DFT results

Compound, Symmetry, Case, Functional, Remark, Result
rocksalt barium telluride, -, -2% biaxial strain in the (110) plane, DFT-PBEsol, doubtful, CBM effective mass 0.34 mₑ
Ge2LaSi2, "P-3m1, No. 164", -, MACE-MPA-0 (machine-learned potential), -, lowest ω_opt(Γ) (< 0 if imaginary) 67.24 cm⁻¹